Task: estimate the r2SCAN meta-GGA result for tetragonal Al1 Pd1 Zn1 in I4mm.
Answer: unit-cell volume 85.14 Å³ and number of atoms in the cell 6

Task: estimate the DFT (PBE) result for NaZnP in P4/nmm.
Answer: unit-cell volume 113.7 Å³ and number of formula units Z 2

Q: What does r2SCAN+rVV10 give for NaRuCl6 in R-3m?
A: The conventional cell volume (hexagonal axes, 24 atoms) is 660.7 Å³ and the volume per atom is 27.53 Å³.

Task: estimate the r2SCAN meta-GGA result for rhombohedral Ca1 F6 Rh1 in R-3.
Answer: unit-cell volume (hexagonal axes, 24 atoms) 349.3 Å³